r²SCAN gives SrGd2O4 (space group Pnma) a compression modulus of 107 GPa.
r²SCAN gives LaMgIn2 (space group P4/mmm) a compression modulus of 52 GPa.
r²SCAN gives TiV3C2As2 (space group P3m1) a compression modulus of 207 GPa.
r²SCAN predicts that LaPt4Ga (space group Cmmm) has a compression modulus of 173 GPa.
r²SCAN gives Nb7B6C3 (space group Cmmm) a compression modulus of 296 GPa.
PET-OMat-S (machine-learned potential) gives InAl3PSb3 (space group Pmm2) a compression modulus of 51 GPa.
r²SCAN+U gives BaCuCrF7 (space group Cc) a compression modulus of 69 GPa.
r²SCAN+U gives ScTiO3 (space group R-3) a compression modulus of 195 GPa.
r²SCAN gives Pr2SiO4(CN2) (space group P-1) a compression modulus of 101 GPa.
r²SCAN predicts that Mg2Au (space group Pnma) has a compression modulus of 62 GPa.
MACE-MPA-0 (machine-learned potential) gives RhPt5Ag4 (space group P4/mmm) a compression modulus of 153 GPa.
PET-OMAD-S (machine-learned potential) gives BaSr7Sn16 (space group Pm) a compression modulus of 26 GPa.
r²SCAN predicts that Er3CuAl3Si2 (space group P-62m) has a compression modulus of 98 GPa.
r²SCAN gives cubic Laves phase HfCo2 a compression modulus of 184 GPa. In the lab, it shows a bulk modulus of 167 GPa.
r²SCAN gives Sc4Mg5Pd2 (space group P2/m) a compression modulus of 53 GPa.
r²SCAN gives Mg8AuAl2 (space group Immm) a compression modulus of 50 GPa.